Simulation summary

| Formula | Space group | Case | Method | Remark | Result |
|---|---|---|---|---|---|
| monoclinic Bi2 O1 Sr4 | P2₁/m, #11 | n-type conduction | r2SCAN + spin-orbit coupling | The undoped crystal's own electrons and holes change the coefficient by 10 μV/K or more up to 10¹⁸ per cm³ at 600 K and up to 10¹⁹ at 900 K, and the second set's often at heavier doping and lower temperature too. Those values hang on the gap, and on giving electrons and holes the same relaxation time. r2SCAN usually makes a gap too narrow. HSE06 gives these bands a gap of 0.14 eV | S at carrier concentration 1e+18 cm⁻³ and T = 300 K -186 μV/K; S at carrier concentration 1e+19 cm⁻³ and T = 300 K -74 μV/K; S at carrier concentration 1e+20 cm⁻³ and T = 300 K -32 μV/K |
| Ruddlesden-Popper SrSm₂Al₂O₇ | - | n-type conduction | HSE06 hybrid DFT | - | S at carrier concentration 1e+18 cm⁻³ and T = 300 K -423 μV/K; S at carrier concentration 1e+19 cm⁻³ and T = 300 K -231 μV/K; S at carrier concentration 1e+20 cm⁻³ and T = 300 K -79 μV/K; S at carrier concentration 1e+21 cm⁻³ and T = 300 K -18 μV/K |
| monoclinic Cd1 Cu2 Ge1 Se2 Te2 | C2, #5 | n-type conduction | r2SCAN + spin-orbit coupling | The undoped crystal's own electrons and holes change the coefficient by 10 μV/K or more up to 10¹⁹ per cm³ at 600 K and up to 10¹⁹ at 900 K, and the second set's often at heavier doping and lower temperature too. Those values hang on the gap, and on giving electrons and holes the same relaxation time. r2SCAN usually makes a gap too narrow. HSE06 gives these bands a gap of 0.69 eV | S at carrier concentration 1e+18 cm⁻³ and T = 300 K -159 μV/K; S at carrier concentration 1e+19 cm⁻³ and T = 300 K -114 μV/K; S at carrier concentration 1e+20 cm⁻³ and T = 300 K -61 μV/K |
| monoclinic Ge1 K1 S4 Y1 | P2₁, #4 | n-type conduction | r2SCAN + spin-orbit coupling | - | S at carrier concentration 1e+18 cm⁻³ and T = 300 K -621 μV/K; S at carrier concentration 1e+19 cm⁻³ and T = 300 K -424 μV/K; S at carrier concentration 1e+20 cm⁻³ and T = 300 K -233 μV/K; S at carrier concentration 1e+21 cm⁻³ and T = 300 K -66 μV/K |
| orthorhombic Bi2 Ca1 Sr1 Zn1 | Cmc2₁, #36 | n-type conduction | HSE06 + spin-orbit coupling | - | S at carrier concentration 1e+18 cm⁻³ and T = 300 K -14 μV/K; S at carrier concentration 1e+19 cm⁻³ and T = 300 K -25 μV/K; S at carrier concentration 1e+20 cm⁻³ and T = 300 K -52 μV/K; S at carrier concentration 1e+21 cm⁻³ and T = 300 K -13 μV/K |
| orthorhombic Ga1 La1 O5 Sr2 | Fmmm, #69 | n-type conduction | r2SCAN + spin-orbit coupling | - | S at carrier concentration 1e+18 cm⁻³ and T = 300 K -620 μV/K; S at carrier concentration 1e+19 cm⁻³ and T = 300 K -424 μV/K; S at carrier concentration 1e+20 cm⁻³ and T = 300 K -237 μV/K; S at carrier concentration 1e+21 cm⁻³ and T = 300 K -90 μV/K |
| trigonal ordered K₁.₅Na₀.₅SO₄ | P3̄m1, #164 | hole transport | HSE06 + spin-orbit coupling | The holes are so heavy that they may hop rather than move in bands, which the calculation assumes | S at carrier concentration 1e+18 cm⁻³ and T = 300 K 814 μV/K; S at carrier concentration 1e+19 cm⁻³ and T = 300 K 615 μV/K; S at carrier concentration 1e+20 cm⁻³ and T = 300 K 416 μV/K; S at carrier concentration 1e+21 cm⁻³ and T = 300 K 216 μV/K |
| hexagonal BiPO₄ | P3₁21, #152 | hole transport | HSE06 + spin-orbit coupling | - | S at carrier concentration 1e+18 cm⁻³ and T = 300 K 713 μV/K; S at carrier concentration 1e+19 cm⁻³ and T = 300 K 514 μV/K; S at carrier concentration 1e+20 cm⁻³ and T = 300 K 316 μV/K; S at carrier concentration 1e+21 cm⁻³ and T = 300 K 121 μV/K |
| orthorhombic Cu1 S3 Ta1 | Pnma, #62 | n-type conduction | r2SCAN + spin-orbit coupling | The undoped crystal's own electrons and holes change the coefficient by 10 μV/K or more up to 10¹⁹ per cm³ at 600 K and up to 10²⁰ at 900 K, and the second set's often at heavier doping and lower temperature too. Those values hang on the gap, and on giving electrons and holes the same relaxation time. r2SCAN usually makes a gap too narrow | S at carrier concentration 1e+18 cm⁻³ and T = 300 K -618 μV/K; S at carrier concentration 1e+19 cm⁻³ and T = 300 K -420 μV/K; S at carrier concentration 1e+20 cm⁻³ and T = 300 K -228 μV/K; S at carrier concentration 1e+21 cm⁻³ and T = 300 K -61 μV/K |
| cubic Ge3 La4 | I4̄3d, #220 | n-type conduction | HSE06 + spin-orbit coupling | - | S at carrier concentration 1e+18 cm⁻³ and T = 300 K -27 μV/K; S at carrier concentration 1e+19 cm⁻³ and T = 300 K -47 μV/K; S at carrier concentration 1e+20 cm⁻³ and T = 300 K -75 μV/K; S at carrier concentration 1e+21 cm⁻³ and T = 300 K -54 μV/K |
| In2Se3 | P-3m1 | holes | r2SCAN + spin-orbit coupling | The undoped crystal's own electrons and holes change the coefficient by 10 μV/K or more up to 10¹⁸ per cm³ at 300 K, up to 10²⁰ at 600 K and up to 10²⁰ at 900 K, and the second set's often at heavier doping and lower temperature too. Those values, of which some even have their sign reversed, hang on the gap, and on giving electrons and holes the same relaxation time. r2SCAN usually makes a gap too narrow. HSE06 gives these bands a gap of 0.60 eV | S at carrier concentration 1e+18 cm⁻³ and T = 300 K 555 μV/K; S at carrier concentration 1e+19 cm⁻³ and T = 300 K 486 μV/K; S at carrier concentration 1e+20 cm⁻³ and T = 300 K 290 μV/K; S at carrier concentration 1e+21 cm⁻³ and T = 300 K 104 μV/K |
| rhombohedral ordered GeTe₀.₈₇₅Se₀.₁₂₅ | R3m, #160 | hole transport | r2SCAN + spin-orbit coupling | The undoped crystal's own electrons and holes change the coefficient by 10 μV/K or more up to 10¹⁸ per cm³ at 600 K and up to 10¹⁹ at 900 K, and the second set's often at heavier doping and lower temperature too. Those values hang on the gap, and on giving electrons and holes the same relaxation time. r2SCAN usually makes a gap too narrow. HSE06 gives these bands a gap of 0.52 eV | S at carrier concentration 1e+18 cm⁻³ and T = 300 K 487 μV/K; S at carrier concentration 1e+19 cm⁻³ and T = 300 K 292 μV/K; S at carrier concentration 1e+20 cm⁻³ and T = 300 K 126 μV/K; S at carrier concentration 1e+21 cm⁻³ and T = 300 K 30 μV/K |